Computed values

According to r2SCAN with HSE06 band edges, interstitial P (P(i)) in Al2Sr3P4 in C2/c, monoclinic has a (0/+) thermodynamic transition level above the valence band edge of 0.53 eV, a (0/+) thermodynamic transition level below the conduction band edge of 1.45 eV, a (−/0) thermodynamic transition level above the valence band edge of 0.95 eV and a (−/0) thermodynamic transition level below the conduction band edge of 1.03 eV.
According to PBE0, a Hf-for-Ge substitution paired with a vacant Ge site (Hf(Ge)–Va(Ge)) in α-quartz GeO2 (remark: Hf_Ge–v_Ge(-2) can rearrange into a lower defect; Hf_Ge–v_Ge(-4) may not be converged) has a (4−/2−) thermodynamic transition level above the valence band edge of 5.03 eV.
According to r2SCAN with HSE06 band edges, Co on V's site in V2O3(SeO4)2 in C2/c has a (3+/4+) thermodynamic transition level above the valence band edge of 0.33 eV, a (3+/4+) thermodynamic transition level below the conduction band edge of 3.41 eV, a (0/+) thermodynamic transition level above the valence band edge of 1.86 eV, a (0/+) thermodynamic transition level below the conduction band edge of 1.88 eV, a (−/0) thermodynamic transition level above the valence band edge of 2.19 eV and a (−/0) thermodynamic transition level below the conduction band edge of 1.55 eV.
According to HSE06, interstitial Bi in LaBiO4 in C2/c has a (+/3+) thermodynamic transition level above the valence band edge of 1.88 eV and a (+/3+) thermodynamic transition level below the conduction band edge of 0.57 eV.
According to PBE0, B on Si's site next to a vacancy of O in alpha-quartz SiO2 in P3221 has a (0/+) thermodynamic transition level above the valence band edge of 5.02 eV and a (−/0) thermodynamic transition level above the valence band edge of 5.63 eV.
According to r²SCAN, a Mg-for-Al substitution paired with a vacant Al site (Mg(Al)–Va(Al)) in theta-Al2O3 (remark: Mg_Al–v_Al(-3) may not be converged; Mg_Al–v_Al can rearrange into a lower defect) has a (3−/2−) thermodynamic transition level above the valence band edge of 1.43 eV.
At the r2SCAN with HSE06 band edges level, a Sb-for-Se substitution (Sb(Se)) in CoPSe in Pbca, orthorhombic (remark: further charges may be stable) shows a (−/0) thermodynamic transition level above the valence band edge of 0.01 eV and a (−/0) thermodynamic transition level below the conduction band edge of 1.45 eV.
According to HSE06, interstitial H (H(i)) in ordered Hg0.5Cd0.5O in R-3m, rhombohedral has a (0/+) thermodynamic transition level above the valence band edge of 1.85 eV and a (0/+) thermodynamic transition level below the conduction band edge of 0.07 eV.